Computed values

When Ta10AgAu (C2/m, no. 12) is calculated with EAM (force field) (remark: doubtful: it relaxed to a cell whose proportions differ from the given one's by over 8%; without LO-TO splitting), the highest Γ-point phonon frequency is 180 cm⁻¹.